First-principles data

crystal	symmetry	method	result
La2AgBi	P4/mmm	r2SCAN+rVV10	abs(m_spin) on La (SOC) 0.25 Bohr magnetons; net spin magnetic moment including spin–orbit interaction 0.96 μB per formula unit
Y3Fe2Sn4	P-1	r2SCAN meta-GGA	abs(m_spin) on Fe (SOC) 2.72 Bohr magnetons
MnAm2SbO7	Imma	r2SCAN+U	abs(m_spin) on Mn (SOC) 3.74 Bohr magnetons; abs(m_spin) on Am (SOC) 5.09 Bohr magnetons; net spin magnetic moment including spin–orbit interaction 15.69 μB per formula unit
KOsOF4	C2/m	r2SCAN meta-GGA	abs(m_spin) on Os (SOC) 1.02 Bohr magnetons
GdURu2	P4/mmm	r2SCAN meta-GGA	abs(m_spin) on Gd (SOC) 7.14 Bohr magnetons; abs(m_spin) on U (SOC) 1.33 Bohr magnetons; abs(m_spin) on Ru (SOC) 0.38 Bohr magnetons; net spin magnetic moment including spin–orbit interaction 8.23 μB per formula unit
RbBiVI6	P312	r2SCAN+U+rVV10	abs(m_spin) on V (SOC) 2.69 Bohr magnetons
ZnMnTeO6	P-31c	r2SCAN+U	abs(m_spin) on Mn (SOC) 2.59 Bohr magnetons
protactinium tetraiodide	C2/c	r2SCAN+rVV10	abs(m_spin) on Pa (SOC) 0.93 Bohr magnetons